| formula | space group | method | result |
|---|---|---|---|
| Nb3Al5 | Pmmm | DFT (r2SCAN) | unit-cell volume 130.0 Å³; number of atoms in the cell 8 |
| NaLi2AsBr6 | R-3 | r2SCAN+D3(BJ)-ATM | volume of the unit cell (hexagonal axes, 30 atoms) 785.1 Å³ |
| Na2Ta4O11 | R-3c | DFT (r2SCAN) | unit cell volume (hexagonal axes, Z = 6) 1231 Å³ |
| V2Ta4C3N3 | P3m1 | DFT (r2SCAN) | unit-cell volume (Z = 1) 125.0 Å³ |
| KVO2(SeO3) | P21 | DFT (r2SCAN) | cell volume 289.4 Å³; number of atoms in the cell 16 |
| BaAlGeH | P3m1 | MS2 | cell volume (Z = 1) 85.38 Å³ |
| ScBiS3 | R3c | DFT-PBEsol | unit-cell volume (hexagonal axes) 699.8 Å³; number of formula units Z 6 |
| wurtzite InSb | P63mc | PET-OMat-S (machine-learned potential) | cell volume V 146.1 Å³; number of formula units Z 2 |